DFT (PBEsol) predicts that tetragonal Al2AsP (No. 115) has a unit cell volume of 86.83 Å³ and a number of atoms in the cell of 4.
AM05 gives monoclinic LiO8 (No. 5) a unit cell volume (18 atoms) of 194.0 Å³ and a volume per atom of 10.78 Å³.
hybrid DFT (HSE06) predicts that tetragonal Li3O4Re (No. 121) has a unit cell volume of 174.3 Å³ and a number of atoms in the cell of 16.
DFT (PBE) gives KBa4P3O (I4/mcm) a unit cell volume (Z = 4) of 1078 Å³.
r2SCAN+D4 gives tetragonal EuIr2Si2 (No. 139) a unit cell volume of 169.0 Å³, a number of formula units Z of 2 and a volume per atom of 16.90 Å³.
DFT (PBEsol) gives monoclinic AsGa2InNP (No. 6) a unit cell volume (Z = 2) of 231.3 Å³.
PET-OMAD-S (machine-learned potential) predicts that monoclinic Al2Cu2Se3Te (No. 5) has a unit cell volume of 361.8 Å³, a number of formula units Z of 2 and a volume per atom of 22.61 Å³.
optB88-vdW predicts that rhombohedral AuIrS2 (No. 166) has a unit cell volume (hexagonal axes) of 235.9 Å³, a number of formula units Z of 3 and a volume per atom of 19.66 Å³.
r2SCANh gives zinc-blende MgSe a unit cell volume (Z = 4) of 210.3 Å³ and a volume per atom of 26.29 Å³.
MACE-MPA-0+D3(BJ) (machine-learned potential) gives trigonal In2LaO6P (No. 164) a unit cell volume (Z = 1) of 143.7 Å³.
DFT (PBE) gives hcp Zn (No. 194) a unit cell volume (2 atoms) of 30.70 Å³.
hybrid DFT (HSE06) predicts that tetragonal As4CdIn2Pb (No. 121) has a unit cell volume of 466.8 Å³ and a number of formula units Z of 2.
DFT (r2SCAN) predicts that orthorhombic La3PtSi3 (No. 44) has a unit cell volume (14 atoms) of 343.1 Å³.
DFT (r2SCAN) predicts that monoclinic Cu2HfSeTe2 (No. 12) has a unit cell volume of 581.5 Å³ and a number of formula units Z of 4.
DFT (PBEsol) predicts that BaFe4Sb12 (Im-3) has a unit cell volume of 754.9 Å³ and a number of atoms in the cell of 34.
DFT (r2SCAN) predicts that tetragonal MnPd6Y (No. 123) has a unit cell volume of 128.5 Å³ and a number of atoms in the cell of 8.
DFT (LDA) gives Hf2Nb2CN2 (Imm2) a unit cell volume (Z = 2) of 174.6 Å³ and a volume per atom of 12.47 Å³.
DFT (r2SCAN) gives trigonal C4CrSiTi2 (No. 156) a unit cell volume of 94.92 Å³ and a number of formula units Z of 1.
DFT (r2SCAN) gives LuSc2CuO6 (P-1) a unit cell volume (10 atoms) of 113.6 Å³.
r2SCAN+rVV10 predicts that monoclinic Te3ZnZr (No. 12) has a unit cell volume (20 atoms) of 611.8 Å³ and a volume per atom of 30.59 Å³.
DFT (PBEsol) predicts that hexagonal Co3Ge2Nb3Si (No. 189) has a unit cell volume (9 atoms) of 121.7 Å³.
rVV10 gives monoclinic AlBiSe (No. 11) a unit cell volume of 183.9 Å³, a number of atoms in the cell of 6 and a volume per atom of 30.65 Å³.
SevenNet-l3i5 (machine-learned potential) predicts that orthorhombic NbW3 (No. 65) has a unit cell volume (8 atoms) of 133.2 Å³ and a volume per atom of 16.66 Å³.
r2SCAN+rVV10 gives Fr2MnCdBrCl5 (Cm) a unit cell volume (Z = 2) of 601.3 Å³.
rSCAN predicts that rutile (O2Ti) has a unit cell volume of 62.58 Å³ and a number of atoms in the cell of 6.
DFT (r2SCAN) predicts that La3AsO7 (Cmcm) has a unit cell volume (44 atoms) of 638.9 Å³.
DFT (r2SCAN) gives tetragonal InIrPtSc (No. 119) a unit cell volume (8 atoms) of 135.0 Å³.
DFT (r2SCAN) gives rhombohedral Au6CoZn12 (No. 166) a unit cell volume (hexagonal axes, Z = 3) of 900.0 Å³.
N12 gives tetragonal Al5In (No. 123) a unit cell volume of 105.0 Å³ and a number of formula units Z of 1.
DFT (PBEsol) predicts that rhombohedral CoCuSb2Ti2 (No. 160) has a unit cell volume (hexagonal axes, 18 atoms) of 308.7 Å³.
DFT (r2SCAN) predicts that monoclinic NiPd2Si4Zr (No. 6) has a unit cell volume (Z = 1) of 119.0 Å³.
DFT (LDA) gives beta-Ga2Se3 (No. 9) a unit cell volume (20 atoms) of 472.1 Å³.